Calculated properties

When CuCrIrO6 (copper chromium iridium oxide) [P-31c] is calculated with r²SCAN, the logarithmic volume derivative of the magnetic moment is 0.74 and the bulk modulus under hydrostatic loading is 122 GPa.